Computed values

According to r²SCAN+rVV10, C14H16AuS6 (space group P-1, no. 2) has an unscreened plasma energy of the conduction electrons of 1.01 eV, a lowest principal unscreened plasma frequency of 0.10 eV, a lowest bulk plasmon energy of 0.52 eV, an interband threshold energy E_ib of 0.51 eV, a transparency bandwidth above the plasmon resonance of 0.00 eV and an absorptance averaged over the solar spectrum in the opaque limit of 84 %.